Q: What does Boltzmann equation in the hybrid HSE06, with Na's mass set to 6.9 give for chalcopyrite-type NaPN2 (temperature: 300, mass of: Na, mass: 6.9)?
A: The HSE06 Boltzmann-transport mean phonon thermal conductivity at room temperature with mass substitution on one element is 27.80 W m⁻¹ K⁻¹, the phonon thermal conductivity κ_ph in the best heat-conducting direction at room temperature from HSE06 Boltzmann transport, with the mass of one atomic species altered is 29.60 W m⁻¹ K⁻¹, the lattice thermal conductivity along the least conductive direction at room temperature (BTE, HSE06, atomic mass of one element changed) is 24.20 W m⁻¹ K⁻¹, the lattice thermal conductivity anisotropy ratio κ_max/κ_min at room temperature (BTE, HSE06, one element's mass changed) is 1.22, the average κ_L without isotope scattering at room temperature (HSE06 BTE, one element's mass modified) is 27.81 W m⁻¹ K⁻¹ and the mean relative phonon linewidth at room temperature (BTE, HSE06, one element's mass changed) is 0.96 %.